DFT results

Q: What does DFT (LDA) give for tetragonal NaK2I3 (I4/mmm, tetragonal)?
A: The volume per atom is 36 A^3/atom.

Task: estimate the r²SCAN+rVV10 result for tetragonal tin arsenide (SnAs) (I4mm, tetragonal).
Answer: Sn 5s PDOS per atom integrated over occupied states 1.5, EF-referenced center of mass of the occupied Sn 5s partial DOS -6.98 eV, Sn 5p PDOS per atom integrated over occupied states 2.1, As 4s PDOS per atom integrated over occupied states 1.7, EF-referenced center of mass of the occupied As 4s partial DOS -10.98 eV and As 4p PDOS per atom integrated over occupied states 3.6

Task: estimate the DFT (r2SCAN) result for monoclinic CaMnTiN3 (Cm, monoclinic).
Answer: calculated electronic band gap 0.0 eV

Q: What does r²SCAN+rVV10 with HSE06 band edges give for Li_Cu in orthorhombic copper(I) dicyanamide (CuC2N3) (Cmcm, orthorhombic) (remark: Its formation energy is below zero at every Fermi level, so either the crystal takes up this defect in bulk, or a competing phase that would limit it isn't listed)?
A: The number of unpaired electrons in the +1 charge state is 1 and the number of unpaired electrons in the 0 charge state is 0.00.

Task: estimate the DFT (r2SCAN) result for Zr6C4As (Cmcm).
Answer: zirconium 4d density of states at the Fermi energy per eV per zirconium atom 0.27, carbon 2p density of states at the Fermi energy per eV per carbon atom 0.046, arsenic 4s density of states at the Fermi energy per eV per arsenic atom 0.001 and arsenic 4p density of states at the Fermi energy per eV per arsenic atom 0.029

Q: What does r²SCAN+rVV10 give for orthorhombic TeS (P212121, orthorhombic)?
A: The shear modulus μ is 5.1 GPa, the Young's modulus E is 13.0 GPa, the Poisson's ratio ν is 0.28, the ρ is 4.11 g/cm3, the B is 8.6 GPa and the AU is 2.5.

Q: What does r²SCAN + SOC give for holes in rock-salt LaSb (Fm-3m) (remark: The undoped crystal's own electrons and holes change the coefficient by 10 μV/K or more up to 10²⁰ per cm³ at 300 K, up to 10²⁰ at 600 K and up to 10²⁰ at 900 K, and the second set's often at heavier doping and lower temperature too. Those values, of which some even have their sign reversed, hang on the overlap, and on giving electrons and holes the same relaxation time. r2SCAN can close a real gap. HSE06 gives these bands no gap)?
A: The Seebeck coefficient S at T = 300 K and doping concentration 1e+18 cm⁻³ is -14 uV/K, the Seebeck coefficient S at T = 300 K and doping concentration 1e+19 cm⁻³ is -14 uV/K, the Seebeck coefficient S at T = 300 K and doping concentration 1e+20 cm⁻³ is -8 uV/K and the Seebeck coefficient S at T = 300 K and doping concentration 1e+21 cm⁻³ is 40 uV/K.

Task: estimate the DFT (r2SCAN) result for monoclinic Y2PtSn (P21/m, monoclinic).
Answer: width of the hyperbolic frequency range 0.02 eV and average imaginary part of the interband relative permittivity (800–2500 nm) 28

Task: estimate the r²SCAN+U result for the (114) surface of Rb2CoF4 (I4/mmm) (ending in RbF over half a plane of F and Co, from the bulk band edges).
Answer: valence band maximum below the vacuum level 5.2 eV

Q: What does WC give for MgO2 (Pa-3) (+1.5% uniaxial strain along [001])?
A: The minimum optical phonon frequency ω_min at the Γ point (imaginary modes negative) is 208.7 cm⁻¹.

Task: estimate the r²SCAN+rVV10 result for orthorhombic Mg2SiO4(010) deposited on rhombohedral Al2O3(01-12).
Answer: work of separation per unit area 2.11 J/m2, shortest distance across the interface 1.81 Å and interface dipole potential -0.0524 eV

Q: What does DFT (r2SCAN) give for pyrite-type CdS2 (Pa-3, cubic)?
A: The pressure coefficient of the band gap dE_g/dP is 16.2 meV/GPa, the calculated slope of Eg versus the natural logarithm of volume is -1.08 eV, the calculated direct-gap volume deformation potential aV is -2.09 eV and the B is 67.0 GPa.